DFT results

compound	space group	functional	result
Ac3 At1 O4	P4/mmm	r2SCAN meta-GGA	m*_DOS (electrons) 0.34 m_0; 300 K effective density of conduction-band states N_C 5e+18 cm^-3; energy separation between the two lowest conduction bands 1.52 eV; effective mass of a hole (m*_h) 2.2 m_0; effective hole mass for density of states calculations 8.8 m_0; hole effective density of states (Nv) at 300 K 6.5e+20 cm^-3
Cl1 Cs3 O1	Pnma	r2SCAN+rVV10	m*_DOS (electrons) 0.38 m_0; 300 K effective density of conduction-band states N_C 5.9e+18 cm^-3; energy separation between the two lowest conduction bands 0.19 eV; effective mass of a hole (m*_h) 10 m_0; effective hole mass for density of states calculations 18 m_0; hole effective density of states (Nv) at 300 K 1.8e+21 cm^-3
ZnCl2	P21/c	r2SCAN+rVV10	m*_DOS (electrons) 0.42 m_0; 300 K effective density of conduction-band states N_C 6.9e+18 cm^-3; energy separation between the two lowest conduction bands 0.89 eV; effective mass of a hole (m*_h) 3.1 m_0; effective hole mass for density of states calculations 4.6 m_0; hole effective density of states (Nv) at 300 K 2.5e+20 cm^-3
U3Pt3Sb4	I-43d	r2SCAN meta-GGA	m*_DOS (electrons) 5.3 m_0; 300 K effective density of conduction-band states N_C 3.1e+20 cm^-3; energy of the next same-spin conduction band above the lowest conduction band 0.01 eV; effective mass of a hole (m*_h) 1.2 m_0; effective hole mass for density of states calculations 1.1 m_0; hole effective density of states (Nv) at 300 K 2.8e+19 cm^-3
Al1 K1 Li4 O4	P2₁/c	r2SCAN meta-GGA	m*_DOS (electrons) 0.56 m_0; 300 K effective density of conduction-band states N_C 1e+19 cm^-3; energy separation between the two lowest conduction bands 0.48 eV; effective mass of a hole (m*_h) 6.6 m_0; effective hole mass for density of states calculations 6.2 m_0; hole effective density of states (Nv) at 300 K 3.9e+20 cm^-3
H1 Li4 N1	I4₁/a	r2SCAN meta-GGA	m*_DOS (electrons) 0.52 m_0; 300 K effective density of conduction-band states N_C 9.4e+18 cm^-3; energy separation between the two lowest conduction bands 1.79 eV; effective mass of a hole (m*_h) 3.1 m_0; effective hole mass for density of states calculations 10 m_0; hole effective density of states (Nv) at 300 K 8.2e+20 cm^-3
C12H6O4·2H2O	P-1	r2SCAN+rVV10	m*_DOS (electrons) 3.9 m_0; 300 K effective density of conduction-band states N_C 2e+20 cm^-3; energy separation between the two lowest conduction bands 1.29 eV; effective mass of a hole (m*_h) 18 m_0; effective hole mass for density of states calculations 16 m_0; hole effective density of states (Nv) at 300 K 1.6e+21 cm^-3
Cl4 Na2 Ra1	Cmcm	r2SCAN+rVV10	m*_DOS (electrons) 0.85 m_0; 300 K effective density of conduction-band states N_C 2e+19 cm^-3; energy separation between the two lowest conduction bands 0.16 eV; effective mass of a hole (m*_h) 4.0 m_0; effective hole mass for density of states calculations 5.3 m_0; hole effective density of states (Nv) at 300 K 3.1e+20 cm^-3
CsNa3TiO4	P-1	r2SCAN meta-GGA	m*_DOS (electrons) 0.65 m_0; 300 K effective density of conduction-band states N_C 1.3e+19 cm^-3; energy separation between the two lowest conduction bands 0.65 eV; effective mass of a hole (m*_h) 13 m_0; effective hole mass for density of states calculations 10 m_0; hole effective density of states (Nv) at 300 K 8.5e+20 cm^-3
Ag4 O4 Si1	P4₂/n	r2SCAN meta-GGA	m*_DOS (electrons) 0.85 m_0; 300 K effective density of conduction-band states N_C 2e+19 cm^-3; energy separation between the two lowest conduction bands 0.79 eV; effective mass of a hole (m*_h) 1.3 m_0; effective hole mass for density of states calculations 2.1 m_0; hole effective density of states (Nv) at 300 K 7.5e+19 cm^-3
Ag1 Ca1 Se3 Y1	Cmcm	r2SCAN meta-GGA	m*_DOS (electrons) 1.0 m_0; 300 K effective density of conduction-band states N_C 2.6e+19 cm^-3; energy separation between the two lowest conduction bands 0.13 eV; effective mass of a hole (m*_h) 0.75 m_0; effective hole mass for density of states calculations 0.94 m_0; hole effective density of states (Nv) at 300 K 2.3e+19 cm^-3
O2 Sr1	I4/mmm	r2SCAN meta-GGA	m*_DOS (electrons) 0.70 m_0; 300 K effective density of conduction-band states N_C 1.5e+19 cm^-3; energy separation between the two lowest conduction bands 0.43 eV; effective mass of a hole (m*_h) 2.7 m_0; effective hole mass for density of states calculations 5.9 m_0; hole effective density of states (Nv) at 300 K 3.6e+20 cm^-3
C₇H₈N₂O₃	Pnma	r2SCAN+rVV10	m*_DOS (electrons) 15 m_0; 300 K effective density of conduction-band states N_C 1.5e+21 cm^-3; energy separation between the two lowest conduction bands 0.00 eV; effective mass of a hole (m*_h) 3.5 m_0; effective hole mass for density of states calculations 3.2 m_0; hole effective density of states (Nv) at 300 K 1.5e+20 cm^-3
Br8 K1 Tl2 U1	P2/m	r2SCAN+rVV10	m*_DOS (electrons) 14 m_0; 300 K effective density of conduction-band states N_C 1.3e+21 cm^-3; energy of the next same-spin conduction band above the lowest conduction band 0.00 eV; effective mass of a hole (m*_h) 2.3 m_0; effective hole mass for density of states calculations 2.2 m_0; hole effective density of states (Nv) at 300 K 8.1e+19 cm^-3
Ba1 Br4 Cu1 K1	P2₁/m	r2SCAN+rVV10	m*_DOS (electrons) 0.38 m_0; 300 K effective density of conduction-band states N_C 5.8e+18 cm^-3; energy separation between the two lowest conduction bands 0.81 eV; effective mass of a hole (m*_h) 3.2 m_0; effective hole mass for density of states calculations 6.1 m_0; hole effective density of states (Nv) at 300 K 3.8e+20 cm^-3
C₉H₁₃N₃O₅	P2₁	r2SCAN+rVV10	m*_DOS (electrons) 12 m_0; 300 K effective density of conduction-band states N_C 9.9e+20 cm^-3; energy separation between the two lowest conduction bands 0.00 eV; effective mass of a hole (m*_h) 16 m_0; effective hole mass for density of states calculations 12 m_0; hole effective density of states (Nv) at 300 K 1.1e+21 cm^-3